Simulation summary

r²SCAN predicts that Zr2InCSb (space group R3m) has a conventional cell volume (hexagonal axes) of 300.6 Å³ and a number of formula units Z of 3. r²SCAN+rVV10 predicts that tetragonal Al₂BiSb (space group #122) has a conventional cell volume (Z = 4) of 487.4 Å³. HSE06+D3 gives rhombohedral BiSbBr₆ (space group #146) a conventional cell volume (hexagonal axes) of 799.7 Å³ and a number of atoms in the cell of 24. HSE predicts that tetragonal ordered ZnS₀.₂₅Se₀.₅Te₀.₂₅ (space group #121) has a conventional cell volume (16 atoms) of 377.9 Å³. SevenNet-l3i5 (machine-learned potential) gives tetragonal CaPt₂SiGe (space group #107) a conventional cell volume of 185.4 Å³ and a number of formula units Z of 2. r²SCAN+rVV10 gives monoclinic IrWSe₅ (space group #4) a conventional cell volume (Z = 8) of 1189 Å³. r²SCAN+rVV10 gives MgHgSe2 (space group Pmn21) a conventional cell volume of 219.7 Å³ and a number of atoms in the cell of 8. r²SCAN predicts that tetragonal TiCu₄ (space group #87) has a conventional cell volume (10 atoms) of 123.6 Å³ and a volume per atom of 12.36 Å³. r²SCAN gives TiWAlC (space group P63mc) a conventional cell volume of 106.4 Å³ and a number of atoms in the cell of 8. PET-MAD-S 1.6+D3(BJ) (machine-learned potential) predicts that orthorhombic TiSSe (space group #24) has a conventional cell volume of 315.1 Å³ and a number of formula units Z of 4. r²SCAN gives rhombohedral Sc₂Pd₆B (space group #166) a conventional cell volume (hexagonal axes, 27 atoms) of 404.5 Å³. GGA-PBEsol predicts that beta-SiC has a conventional cell volume (8 atoms) of 82.58 Å³. B3LYP predicts that Pb2O3 (space group P21/c) has a conventional cell volume of 326.8 Å³, a number of atoms in the cell of 20 and a volume per atom of 16.34 Å³. r²SCAN predicts that TlScO2 (space group Pmmn) has a conventional cell volume of 133.7 Å³ and a number of formula units Z of 2. GGA-PBEsol gives tetragonal W₅As₄ (space group #87) a conventional cell volume of 299.9 Å³, a number of atoms in the cell of 18 and a volume per atom of 16.66 Å³. GGA-PBEsol gives tetragonal ZrV₂Al₂ (space group #127) a conventional cell volume (Z = 2) of 158.4 Å³.